Simulation summary

Formula; Space group; Method; Result
La3Y3Al22; Cm; r²SCAN; "elastic constant C11 143 GPa; elastic constant C12 53.5 GPa; elastic constant C13 34.1 GPa; elastic constant C22 128 GPa; elastic constant C23 52.4 GPa; elastic constant C33 146 GPa"
ScMn2SiC; Cmcm; r²SCAN; "elastic constant C44 77.3 GPa; elastic constant C55 123 GPa; elastic constant C66 85.5 GPa"
CaAuScTe3; P21/m; r²SCAN+rVV10; "elastic constant C11 64.1 GPa; elastic constant C12 25.4 GPa; elastic constant C13 35.2 GPa; elastic constant C22 94.3 GPa; elastic constant C23 33.1 GPa; elastic constant C33 69.8 GPa"
Y2Zn3Sn3; Pmmm; r²SCAN; "elastic constant C44 25.4 GPa; elastic constant C55 32.9 GPa; elastic constant C66 42.4 GPa"
Ga3O3(PO4); R3m; r²SCAN; "elastic constant C11 251 GPa; elastic constant C12 114 GPa; elastic constant C13 136 GPa; elastic constant C33 304 GPa; elastic constant C44 66.1 GPa; elastic constant C14 -10.3 GPa"
ZnMoO4; P2/c; r²SCAN; elastic constant C46 -12.6 GPa
LiMoP2O7; P21; r²SCAN+U; elastic constant C46 -16.2 GPa
Ru3Al2Ge; Cmmm; r²SCAN; "elastic constant C44 126 GPa; elastic constant C55 119 GPa; elastic constant C66 117 GPa"
Ni3Rh3Ir2; C2/m; r²SCAN; "elastic constant C44 162 GPa; elastic constant C55 159 GPa; elastic constant C66 82.0 GPa; elastic constant C15 -2.9 GPa; elastic constant C25 -7.1 GPa; elastic constant C35 7.2 GPa"
MgPdZn2; Pmmn; r²SCAN; "elastic constant C44 7.4 GPa; elastic constant C55 43.0 GPa; elastic constant C66 28.8 GPa"
dyscrasite (Ag3Sb); Pmm2; r²SCAN; "elastic constant C44 29.8 GPa; elastic constant C55 13.3 GPa; elastic constant C66 19.2 GPa"
Ti2CrPd; P4/mmm; r²SCAN; "elastic constant C11 230 GPa; elastic constant C12 116 GPa; elastic constant C13 106 GPa; elastic constant C33 232 GPa; elastic constant C44 65.7 GPa; elastic constant C66 64.6 GPa"
cadmium pyrosulfate; P21/c; r²SCAN; "elastic constant C44 14.4 GPa; elastic constant C55 12.0 GPa; elastic constant C66 23.9 GPa; elastic constant C15 4.1 GPa; elastic constant C25 3.7 GPa; elastic constant C35 0.8 GPa"
Y2ZnSi; P21/m; r²SCAN; elastic constant C46 7.1 GPa
Sc3PtC4; Immm; r²SCAN; "elastic constant C11 296 GPa; elastic constant C12 104 GPa; elastic constant C13 89.6 GPa; elastic constant C22 435 GPa; elastic constant C23 134 GPa; elastic constant C33 393 GPa"
LaPd3Zn2; P6/mmm; r²SCAN; "elastic constant C11 190 GPa; elastic constant C12 77.4 GPa; elastic constant C13 86.8 GPa; elastic constant C33 215 GPa; elastic constant C44 44.0 GPa"